First-principles data

| compound | symmetry | case | functional | result |
|---|---|---|---|---|
| RbHgI6 | C2/m | - | r2SCAN+rVV10 | average volume per atom 46 Å3/atom |
| Mg2AgZn3 | R-3m | - | r²SCAN | Ag-4d N(E_F) per eV per Ag atom 0.029; Zn-3d N(E_F) per eV per Zn atom 0.005 |
| LaFeC2 | Cc | - | r²SCAN | electronic density of states at the Fermi level N(E_F) 0.051 per eV per atom |
| YF3 (yttrium fluoride) | Cmcm | temp. 300 K | r²SCAN | lattice component of thermal conductivity (κ_l) 6.1 W/m-K; lattice thermal conductivity without isotope scattering 6.1 W/m-K; polycrystalline lattice thermal conductivity (100 nm grain size) 4.9 W/m-K; phonon thermal diffusivity 2.1 mm²/s; C_V per unit volume 2.95 MJ/(m³ K); heat-capacity-weighted phonon–phonon linewidth in per cent of frequency 2.6 |
| Ir2CoGa | P4/mmm | - | r2SCAN+SOC | magnetocrystalline anisotropy energy per unit volume 5.47 MJ/m³; MCA energy 1.8 meV per magnetic atom; anisotropy field B_a 21 T; magnetic hardness parameter √(K/(μ₀M_s²)) 3.97; BH_max limit 87 kJ/m³; spin magnetisation 0.66 T |
| Ca2MnRhO6 | C2/m | - | r2SCAN+U | Bader volume averaged over Ca sites 11.2 Å3; Bader volume averaged over Mn sites 6.6 Å3; Bader volume averaged over Rh sites 10.6 Å3; Bader volume averaged over O sites 11.5 Å3 |
| BaPt2Sn | Pnma | - | r²SCAN | average Bader charge of Ba 1.34 e; average Bader charge of Pt -1.04 e; average Bader charge of Sn 0.73 e |
| Fe2As3 | R-3c | - | r²SCAN | electronic density of states at the Fermi level N(E_F) 0.13 per eV per atom |